GGA-PBE run on FePt2 in I4/mmm, no. 139 finished: magnetic moment = 3.61 μB per formula unit